{"compound": "Zr2PSe2", "space_group": "R-3m", "method": "r2SCAN+rVV10", "remark": "metallic, and in good metals electrons carry most of the heat", "K/μ": 1.57, "longitudinal sound velocity vL [km s⁻¹]": 4.11, "vt [km s⁻¹]": 2.41, "mean sound speed [km s⁻¹]": 2.68, "θ_Debye [K]": 283, "theoretical minimum κL [W/(m·K)]": 0.63}